First-principles data

| Compound | Symmetry | System | Functional | Largest shift of a host atom [Å] |
|---|---|---|---|---|
| MgCd6HgTe8 | P1 | neutral Hg interstitial, 32-atom cell | r2SCAN | 0.169 |
| Mg$_6$TiO$_8$ | Fm$\bar{3}$m | neutral Ti interstitial, 30-atom cell | r2SCAN | 2.927 |
| CaMg$_6$ZnO$_8$ | P4/mmm | neutral Li in an interstitial position, 32-atom cell | r2SCAN | 0.508 |
| Y$_2$Pt$_4$CuGe$_3$ | P$\bar{4}$m2 | neutral Pt interstitial, 30-atom cell | r2SCAN | 0.623 |
| TiCo$_2$Al$_5$ | I4/mmm | neutral C in an interstitial position, 32-atom cell | PBEsol | 0.111 |